DFT results

* Ca6ZrSe8 (Fm-3m), (210) surface, ending in Se over 2 Ca (out of Ca2ZrSe2), Se, Ca2Se2 (out of Ca4Se2) and Se and, on the other side, ending in Se over 2 Ca (out of Ca4Se2), Se, ZrSe2 (out of Ca2ZrSe2) and Se: r2SCAN+rVV10 average surface energy 0.75 J/m2, offset of occupied surface levels above the VB edge 0.40 eV, average isotropic surface stress (positive = tensile) 0.4 N/m
* Cr$_3$Rh(110) slab (Pm-3n), Rh termination above Cr and, on the other side, Cr termination above Cr and Cr: r2SCAN average surface energy 2.25 J/m2, average isotropic surface stress (positive = tensile) 0.7 N/m